Calculated properties

Rh2AgGe [P4/mmm] (P4/mmm order with 33% unlike pairs) was studied in RPA@r2SCAN, where its energy relative to the Fm-3m order equals -72.95 meV/atom.